Calculated properties

Rh2Te2IBr in Cm, at 300 K by r2SCAN+rVV10 → frequency at which the normalised accumulated lattice thermal conductivity for 100 nm crystallites reaches 50% 52 cm-1, frequency at which the normalised accumulated lattice thermal conductivity for 100 nm crystallites reaches 90% 85 cm-1
SnIn2CaTe4 in P2/m, no. 10, at 300 K by r2SCAN+rVV10 → frequency at which the normalised accumulated lattice thermal conductivity for 100 nm crystallites reaches 50% 44 cm-1, frequency at which the normalised accumulated lattice thermal conductivity for 100 nm crystallites reaches 90% 77 cm-1
RhLaTeO6 in P-31c, no. 163, at 600 K by r2SCAN → frequency at which the normalised accumulated lattice thermal conductivity for 100 nm crystallites reaches 50% 81 cm-1, frequency at which the normalised accumulated lattice thermal conductivity for 100 nm crystallites reaches 90% 294 cm-1
CoSn2O5 in Cmcm, at 600 K by r2SCAN+U → frequency at which the normalised accumulated lattice thermal conductivity for 100 nm crystallites reaches 50% 73 cm-1, frequency at which the normalised accumulated lattice thermal conductivity for 100 nm crystallites reaches 90% 393 cm-1
GaLiSi in F-43m, no. 216, at 600 K by r2SCAN → frequency at which the normalised accumulated lattice thermal conductivity for 100 nm crystallites reaches 50% 89 cm-1, frequency at which the normalised accumulated lattice thermal conductivity for 100 nm crystallites reaches 90% 165 cm-1
Ti2CuO5 in C2/c, no. 15, at 300 K by r2SCAN → frequency at which the normalised accumulated lattice thermal conductivity for 100 nm crystallites reaches 50% 102 cm-1, frequency at which the normalised accumulated lattice thermal conductivity for 100 nm crystallites reaches 90% 322 cm-1
IrNbS4 in Pmn21, no. 31, at 600 K by r2SCAN+rVV10 → frequency at which the normalised accumulated lattice thermal conductivity for 100 nm crystallites reaches 50% 76 cm-1, frequency at which the normalised accumulated lattice thermal conductivity for 100 nm crystallites reaches 90% 153 cm-1
MoSBr in F-43m, no. 216, at 600 K by r2SCAN → frequency at which the normalised accumulated lattice thermal conductivity for 100 nm crystallites reaches 50% 58 cm-1, frequency at which the normalised accumulated lattice thermal conductivity for 100 nm crystallites reaches 90% 98 cm-1